DFT results

LaPtSb (space group F$\bar{4}$3m, #216), start: r²SCAN; G0W0@r²SCAN; minimum direct band gap E$_g$ (G0W0 on r2SCAN) 0.62 eV; G₀W₀/r²SCAN gap difference E$_g$(direct) − E$_g$(fundamental) 0.00 eV